## MoRu$_{7}$ [Cmm2]
r2SCAN+SOC results
mean density of states in a window of roughly ±0.2 eV centred on E$_{F}$: 0.782 states/eV per atom

## Pd$_{3}$Cu$_{2}$In$_{2}$ [R$\bar{3}$m], ε$_{biax}$ = -0.5% in the (0001) plane
HSEsol results
mean density of states in a window of roughly ±0.2 eV centred on E$_{F}$: 0.276 states/eV per atom
strain-induced change in total energy: 0.725 meV atom⁻¹
average in-plane normal stress (+ tensile, − compressive): -1.520 GPa